NaEuBO3 (C2/m)
functional: r²SCAN
volume of the conventional unit cell: 289.7 Å³
number of formula units Z: 4

RuRh (P-3m1)
functional: r²SCAN
volume of the conventional unit cell (8 atoms): 109.4 Å³

LaNbSi3 (P63/mmc)
functional: LDA
volume of the conventional unit cell (10 atoms): 187.7 Å³

N₂O₆Sn (P3̄m1)
functional: r²SCAN+rVV10
volume of the conventional unit cell: 117.1 Å³
number of atoms in the cell: 9

PY (Fm3̄m)
functional: AM05
volume of the conventional unit cell: 176.4 Å³
number of formula units Z: 4

LaN₃W (C2/c)
functional: r²SCAN
volume of the conventional unit cell: 663.6 Å³
number of formula units Z: 8
volume per atom: 16.59 Å³

Bi2RuAlO6 (R-3)
functional: MACE-MPA-0 (machine-learned potential)
volume of the conventional unit cell (hexagonal axes, 30 atoms): 361.9 Å³
volume per atom: 12.06 Å³

zinc-blende OSr
functional: HSE06
volume of the conventional unit cell (Z = 4): 174.5 Å³

KNbS₃ (R3m)
functional: MACE-MPA-0 (machine-learned potential)
volume of the conventional unit cell (hexagonal axes, 15 atoms): 364.6 Å³

Ge₄Ni₁₅V (P4/mmm)
functional: r²SCAN
volume of the conventional unit cell: 219.8 Å³
number of atoms in the cell: 20

S₃Sr₄ (R3̄m)
functional: r²SCAN
volume of the conventional unit cell (hexagonal axes): 668.2 Å³
number of formula units Z: 3
volume per atom: 31.82 Å³

Cd₃HgSSe₃ (P3m1)
functional: Stillinger-Weber (force field)
volume of the conventional unit cell: 216.1 Å³
number of formula units Z: 1
volume per atom: 27.01 Å³

CdLu (R3̄m)
functional: GGA-PBEsol
volume of the conventional unit cell (hexagonal axes, Z = 3): 141.3 Å³
volume per atom: 23.55 Å³

CaGa₂Sb₂ (R3̄m)
functional: PET-MAD-S 1.6 (machine-learned potential)
volume of the conventional unit cell (hexagonal axes): 420.5 Å³
number of formula units Z: 3
volume per atom: 28.03 Å³

2H-S₂Sn (P3̄m1)
functional: r²SCANh
volume of the conventional unit cell (Z = 1): 73.08 Å³

hcp Co
functional: MACE-MPA-0 (machine-learned potential)
volume of the conventional unit cell (2 atoms): 21.73 Å³

Ag₂Cu₂EuGe₄Sr (C222)
functional: GGA-PBEsol
volume of the conventional unit cell: 380.5 Å³
number of atoms in the cell: 20
volume per atom: 19.02 Å³

BaBiLaMnO₆ (P1̄)
functional: r²SCAN+U
volume of the conventional unit cell (20 atoms): 283.6 Å³

H₁₃Rh₄Sr₂ (F4̄3m)
functional: r²SCAN
volume of the conventional unit cell: 688.6 Å³
number of formula units Z: 4

HgZn4Te5 (I-4m2)
functional: Stillinger-Weber (force field)
volume of the conventional unit cell: 587.7 Å³
number of formula units Z: 2

GaMgZn (P6₃/mmc)
functional: r²SCAN
volume of the conventional unit cell (6 atoms): 104.4 Å³

CaGa₂Nd₂O₇ (Cmc2₁)
functional: r²SCAN
volume of the conventional unit cell: 588.5 Å³
number of formula units Z: 4

AuCsHg (Pnma)
functional: r²SCAN
volume of the conventional unit cell (Z = 8): 934.8 Å³

CTiZr (F4̄3m)
functional: r²SCAN
volume of the conventional unit cell (Z = 16): 745.4 Å³
volume per atom: 15.53 Å³

ZrZnGa (P4/nmm)
functional: r²SCAN
volume of the conventional unit cell: 103.7 Å³
number of atoms in the cell: 6
volume per atom: 17.28 Å³

BiFeO3 (R3c)
functional: LDA
volume of the conventional unit cell (hexagonal axes): 327.3 Å³
number of atoms in the cell: 30
volume per atom: 10.91 Å³

Cu₃S₄Sb (P4̄3m)
functional: TM
volume of the conventional unit cell: 152.9 Å³
number of atoms in the cell: 8

Hf₃Te (Pm3̄m)
functional: r²SCAN
volume of the conventional unit cell (Z = 1): 85.18 Å³

AgAuO (P4/mmm)
functional: revPBE
volume of the conventional unit cell (Z = 1): 51.39 Å³

antifluorite Na₂S (Fm3̄m)
functional: GGA-PBEsol
volume of the conventional unit cell (12 atoms): 275.6 Å³
volume per atom: 22.97 Å³

Au5Cu3 (P4/mmm)
functional: GGA-PBEsol
volume of the conventional unit cell (Z = 1): 119.3 Å³
volume per atom: 14.92 Å³

C₂N₂ (Pbca)
functional: r²SCAN
volume of the conventional unit cell: 281.1 Å³
number of atoms in the cell: 16